crystal; space group; method; result
Sr3Fe2GeO9; P-3m1; r²SCAN+U; "volume of the unit cell 170.1 Å³; number of formula units Z 1; volume per atom 11.34 Å³"
ZnAl2GeSe6; P1; r²SCAN+rVV10; "cell volume 1968 Å³; number of atoms in the cell 80; volume per atom 24.60 Å³"